Ti6PtBi [Pm-3] by r²SCAN => average Ti Bader charge 0.74 e, average Pt Bader charge -2.84 e, average Bi Bader charge -1.59 e
SnInSc4N2 [P-6m2] by r²SCAN => average Sc Bader charge 1.59 e, average In Bader charge -1.16 e, average Sn Bader charge -1.13 e, average N Bader charge -2.04 e
Al5AuLa [P4/mmm] by r²SCAN => average La Bader charge 0.93 e, average Au Bader charge -3.68 e, average Al Bader charge 0.55 e
MgSb2F12 (magnesium hexafluoroantimonate) [P-1] by r2SCAN+rVV10 => average Mg Bader charge 1.81 e, average Sb Bader charge 3.41 e, average F Bader charge -0.72 e
Al12Cu7Ba2 [P-6] by r²SCAN => average Ba Bader charge 1.09 e, average Cu Bader charge -2.04 e, average Al Bader charge 1.01 e
CoCsC4O4 [I-4] by r²SCAN => average Cs Bader charge 0.93 e, average Co Bader charge 0.59 e, average C Bader charge 0.88 e, average O Bader charge -1.26 e
CaNi2Al9 [I41/amd] by r²SCAN => average Ca Bader charge 1.35 e, average Ni Bader charge -2.84 e, average Al Bader charge 0.48 e
Ni3Hf4P8 [P-4m2] by r²SCAN => average Hf Bader charge 1.82 e, average Ni Bader charge -0.06 e, average P Bader charge -0.89 e
C15H11N3O3 [Cc] by r2SCAN+rVV10 => average C Bader charge 0.18 e, average O Bader charge -0.76 e, average N Bader charge -0.77 e
OsMn3Ta2 [R-3m] by r²SCAN => average Ta Bader charge 0.93 e, average Mn Bader charge -0.02 e, average Os Bader charge -1.81 e
UY3K4Se8 [R-3m] by r2SCAN+rVV10 => average K Bader charge 0.80 e, average Y Bader charge 1.97 e, average U Bader charge 1.86 e, average Se Bader charge -1.37 e
TaHfCN [R3m] by r²SCAN => average Hf Bader charge 2.05 e, average Ta Bader charge 1.99 e, average C Bader charge -2.15 e, average N Bader charge -1.89 e
In2CaP2 [R-3m] by r2SCAN+rVV10 => average Ca Bader charge 1.45 e, average In Bader charge 0.66 e, average P Bader charge -1.39 e
Ta4Nb4Pt [I4/mmm] by r²SCAN => average Ta Bader charge 0.26 e, average Nb Bader charge 0.18 e, average Pt Bader charge -1.78 e
Sn2AgSe4 [Fd-3m] by r2SCAN+rVV10 => average Ag Bader charge 0.35 e, average Sn Bader charge 1.24 e, average Se Bader charge -0.71 e
Sn3Y2Pb3S12 [Pmc21] by r²SCAN => average Pb Bader charge 1.15 e, average Y Bader charge 2.04 e, average Sn Bader charge 1.68 e, average S Bader charge -1.05 e